DFT (r2SCAN) run on Pt2PdRh8 [C2/m, No. 12] finished: colour CIELAB (L*) = 92, colour CIELAB (a*) = 0.00, colour CIELAB (b*) = 3, colour CIELAB (C*) = 3
DFT (r2SCAN) run on InIr2Ca2Ge3 [Cm, No. 8] finished: colour CIELAB (L*) = 73, colour CIELAB (a*) = 2, colour CIELAB (b*) = 5, colour CIELAB (C*) = 5
DFT (r2SCAN) run on Sn4Ni2Sr3 [C2/m, No. 12] finished: colour CIELAB (L*) = 72, colour CIELAB (a*) = 3, colour CIELAB (b*) = -4, colour CIELAB (C*) = 5
DFT (r2SCAN) run on Ni9MgGe2 [P4/mmm, No. 123] finished: colour CIELAB (L*) = 85, colour CIELAB (a*) = -2, colour CIELAB (b*) = 4, colour CIELAB (C*) = 5
r2SCAN+rVV10 run on Sc3Sb2Te [Immm, No. 71] finished: colour CIELAB (L*) = 68, colour CIELAB (a*) = 0.00, colour CIELAB (b*) = -3, colour CIELAB (C*) = 3
DFT (r2SCAN) run on GaCoV6 [Pm-3, No. 200] finished: colour CIELAB (L*) = 85, colour CIELAB (a*) = 0.00, colour CIELAB (b*) = 3, colour CIELAB (C*) = 3
DFT (r2SCAN) run on ordered Mg1.5Zn0.5In [P4/mmm, No. 123] finished: colour CIELAB (L*) = 93, colour CIELAB (a*) = -2, colour CIELAB (b*) = -1, colour CIELAB (C*) = 3
DFT (r2SCAN) run on ScZr7 [Fm-3m] finished: colour CIELAB (L*) = 79, colour CIELAB (a*) = 1, colour CIELAB (b*) = 5, colour CIELAB (C*) = 5
DFT (r2SCAN) run on AlCuIrCa2 [Imm2, No. 44] finished: colour CIELAB (L*) = 76, colour CIELAB (a*) = 2, colour CIELAB (b*) = 4, colour CIELAB (C*) = 4
DFT (r2SCAN) run on IrNiMg2Ge2 [Ibam, No. 72] finished: colour CIELAB (L*) = 73, colour CIELAB (a*) = -4, colour CIELAB (b*) = 12, colour CIELAB (C*) = 12
DFT (r2SCAN) run on Zn2MgY [P63/mmc, No. 194] finished: colour CIELAB (L*) = 80, colour CIELAB (a*) = -1, colour CIELAB (b*) = 4, colour CIELAB (C*) = 4
DFT (r2SCAN) run on AlMg6Sr2 [C2/m, No. 12] finished: colour CIELAB (L*) = 87, colour CIELAB (a*) = 1, colour CIELAB (b*) = 1, colour CIELAB (C*) = 1
DFT (r2SCAN) run on AgAu6Sn2 [C2/m] finished: colour CIELAB (L*) = 88, colour CIELAB (a*) = -1, colour CIELAB (b*) = 5, colour CIELAB (C*) = 5
DFT (r2SCAN) run on Zn2Au8Ag3 [Cmmm, No. 65] finished: colour CIELAB (L*) = 91, colour CIELAB (a*) = -4, colour CIELAB (b*) = 13, colour CIELAB (C*) = 13
DFT (r2SCAN) run on InCu4Sc [F-43m, No. 216] finished: colour CIELAB (L*) = 87, colour CIELAB (a*) = 1, colour CIELAB (b*) = 9, colour CIELAB (C*) = 9
DFT (r2SCAN) run on AlPd4Ti [C2/m, No. 12] finished: colour CIELAB (L*) = 77, colour CIELAB (a*) = 1, colour CIELAB (b*) = -4, colour CIELAB (C*) = 4
DFT (r2SCAN) run on TlYLi2 [Fm-3m, No. 225] finished: colour CIELAB (L*) = 73, colour CIELAB (a*) = 0.00, colour CIELAB (b*) = -3, colour CIELAB (C*) = 3
DFT (r2SCAN) run on ZrScSb [I4/mmm, No. 139] finished: colour CIELAB (L*) = 71, colour CIELAB (a*) = 6, colour CIELAB (b*) = 2, colour CIELAB (C*) = 7
DFT (r2SCAN) run on Sn3InMg2 [P4/mmm, No. 123] finished: colour CIELAB (L*) = 94, colour CIELAB (a*) = -1, colour CIELAB (b*) = 2, colour CIELAB (C*) = 2
DFT (r2SCAN) run on Ni2CoMn [P4/mmm, No. 123] finished: colour CIELAB (L*) = 81, colour CIELAB (a*) = -6, colour CIELAB (b*) = -2, colour CIELAB (C*) = 6
DFT (r2SCAN) run on Au6AgPd [Amm2, No. 38] finished: colour CIELAB (L*) = 80, colour CIELAB (a*) = 4, colour CIELAB (b*) = 6, colour CIELAB (C*) = 7
DFT (r2SCAN) run on ZnIrRuY2 [Imm2, No. 44] finished: colour CIELAB (L*) = 75, colour CIELAB (a*) = 4, colour CIELAB (b*) = 1, colour CIELAB (C*) = 4
DFT (r2SCAN) run on Pr2MgGe2 [P4/mbm] finished: colour CIELAB (L*) = 75, colour CIELAB (a*) = -1, colour CIELAB (b*) = 0.00, colour CIELAB (C*) = 1
DFT (r2SCAN) run on InAg4Sr [F-43m, No. 216] finished: colour CIELAB (L*) = 88, colour CIELAB (a*) = -4, colour CIELAB (b*) = 3, colour CIELAB (C*) = 5